Computed values

Crystal; Space group; experiment; Functional; Result
SrIr4Ga2Ge4; I-42m, #121; -; r2SCAN meta-GGA; "shear modulus 88.0 GPa; Young's modulus 221 GPa; Poisson ratio 0.26; density 10.7 g/cm³; hydrostatic bulk modulus 150 GPa; universal anisotropy index 0.29"
Ag2AuIn; I-4m2; -; r2SCAN meta-GGA; "shear modulus 21.6 GPa; Young's modulus 60.6 GPa; Poisson ratio 0.40; density 11.9 g/cm³; hydrostatic bulk modulus 103 GPa; universal anisotropy index 3.4"
TaRuRhPd; Pmmm, #47; -; r2SCAN meta-GGA; "shear modulus 146 GPa; Young's modulus 372 GPa; Poisson ratio 0.27; density 13.9 g/cm³; hydrostatic bulk modulus 273 GPa; universal anisotropy index 0.56"
V36Rh17GeC18; P-6m2; -; r2SCAN meta-GGA; "shear modulus 110 GPa; Young's modulus 290 GPa"
AgAsSe; Pnma, #62; -; r2SCAN meta-GGA; "shear modulus 11 GPa; Young's modulus 30 GPa"
Ta4Mo3PtC2N4; P-6m2, #187; -; DFT (PBEsol); "shear modulus 194 GPa; Young's modulus 489 GPa"
Sn4S5; I4/m; -; r2SCAN meta-GGA; "shear modulus 21 GPa; Young's modulus 55 GPa"
Ca3Fe3(AsO4)4; P2_1/c, #14; -; r2SCAN+U; "shear modulus 33 GPa; Young's modulus 83 GPa"
Ba2SiS4; Pnma, #62; density 3.88 g/cm³ (orthorhombic, direct density measurement); r2SCAN+rVV10; "shear modulus 18.8 GPa; Young's modulus 49.0 GPa; Poisson ratio 0.31; density 3.94 g/cm³; hydrostatic bulk modulus 41.0 GPa; universal anisotropy index 0.67"
Bi2MgO5; Cmcm; -; r2SCAN meta-GGA; "shear modulus 40.3 GPa; Young's modulus 107 GPa; Poisson ratio 0.33; density 7.02 g/cm³; hydrostatic bulk modulus 105 GPa; universal anisotropy index 0.85"
Sc4TaN5; P6_3/mmc, #194; -; r2SCAN meta-GGA; "shear modulus 185 GPa; Young's modulus 443 GPa"
Sc2ON; C2/c, #15; -; r2SCAN meta-GGA; "shear modulus 147 GPa; Young's modulus 355 GPa; Poisson ratio 0.21; density 4.46 g/cm³; hydrostatic bulk modulus 200 GPa; universal anisotropy index 0.02"
BaPtBi3; Pmn21; -; r2SCAN+rVV10; "shear modulus 14.7 GPa; Young's modulus 40.7 GPa; Poisson ratio 0.38; density 10.3 g/cm³; hydrostatic bulk modulus 56.8 GPa; universal anisotropy index 0.66"
CaFeCoB2; I-4m2; -; r2SCAN meta-GGA; "shear modulus 67.2 GPa; Young's modulus 166 GPa; Poisson ratio 0.23; density 4.60 g/cm³; hydrostatic bulk modulus 98.7 GPa; universal anisotropy index 0.98"
Sc4TiAs5; I4/m, #87; -; r2SCAN meta-GGA; "shear modulus 64.3 GPa; Young's modulus 158 GPa; Poisson ratio 0.23; density 5.06 g/cm³; hydrostatic bulk modulus 97.9 GPa; universal anisotropy index 0.46"
V33Cr3B16As6; I4, #79; -; r2SCAN meta-GGA; "shear modulus 187.8 GPa; Young's modulus 449 GPa"
KCrS2; R-3m, #166; -; r2SCAN meta-GGA; "shear modulus 39.3 GPa; Young's modulus 97.2 GPa; Poisson ratio 0.24; density 3.16 g/cm³; hydrostatic bulk modulus 61.2 GPa; universal anisotropy index 0.68"
Ag2B2SeS3; C2, #5; -; r2SCAN meta-GGA; "shear modulus 26.4 GPa; Young's modulus 72.2 GPa; Poisson ratio 0.37; density 5.10 g/cm³; hydrostatic bulk modulus 87.4 GPa; universal anisotropy index 0.64"
Co2OF3; Imma, #74; -; r2SCAN+U; "shear modulus 40.0 GPa; Young's modulus 109 GPa; Poisson ratio 0.36; density 4.78 g/cm³; hydrostatic bulk modulus 126 GPa; universal anisotropy index 5.6"
Ba2AlSiP; P2_1/m, #11; -; r2SCAN+rVV10; "shear modulus 16.8 GPa; Young's modulus 43.1 GPa; Poisson ratio 0.28; density 3.73 g/cm³; hydrostatic bulk modulus 32.2 GPa; universal anisotropy index 1.3"
Ti2Pd3; Cmcm, #63; -; r2SCAN meta-GGA; "shear modulus 41 GPa; Young's modulus 114 GPa"
Ba2CeMnO5; P21/c; -; r2SCAN+U; "shear modulus 26 GPa; Young's modulus 70 GPa"
LiYbS2; R-3m, #166; -; r2SCAN meta-GGA; "shear modulus 29.4 GPa; Young's modulus 73.9 GPa; Poisson ratio 0.26; density 5.15 g/cm³; hydrostatic bulk modulus 49.8 GPa; universal anisotropy index 0.67"
Ca2PtO4; Pbam; -; r2SCAN meta-GGA; "shear modulus 63 GPa; Young's modulus 164 GPa"